Calculated properties

trigonal Cd2PbSTe2 in No. 156 by MS-PBEl -> unit-cell volume (Z = 1) 211.7 Å³
trigonal Fe2RuS9Sr3 in No. 164 by r2SCAN (remark: doubtful) -> volume of the conventional unit cell (15 atoms) 312.4 Å³, volume per atom 20.83 Å³
tetragonal Ga2PSb in No. 122 by r2SCAN -> volume of the conventional unit cell 385.9 Å³, number of formula units Z 4, volume per atom 24.12 Å³
Y4GaAlSb6 in Pm by r2SCAN -> unit cell volume 363.5 Å³, number of formula units Z 1, volume per atom 30.29 Å³
tetragonal AsTiZr in No. 139 by SCAN+rVV10 -> unit cell volume (Z = 4) 210.3 Å³
orthorhombic CoCuPt in No. 44 by MACE-MPA-0 (machine-learned potential) -> volume of the conventional unit cell 78.27 Å³, number of formula units Z 2
monoclinic BCl5H3NSiSn in No. 11 by r2SCAN+rVV10 -> unit cell volume 500.2 Å³, number of formula units Z 2
rhombohedral GaInPSb in No. 160 by PET-OMat-S (machine-learned potential) -> cell volume V (hexagonal axes) 337.7 Å³, number of formula units Z 3
VCl3 in R-3 by BLYP (remark: it relaxed far from the starting structure) -> unit cell volume (hexagonal axes, 24 atoms) 1122 Å³
monoclinic AlInN3Sc in No. 8 by PBEsol -> unit cell volume (24 atoms) 319.9 Å³, volume per atom 13.33 Å³
orthorhombic MgO4Sn3 in No. 63 by PBEsol -> conventional cell volume (Z = 4) 536.3 Å³, volume per atom 16.76 Å³
MgScLuO4 in I4mm by LDA -> cell volume V (Z = 2) 149.6 Å³, volume per atom 10.69 Å³